DFT results

## eulytine (Bi4Si3O12)
optB86b-vdW results
formation energy per atom: -2.1 eV atom⁻¹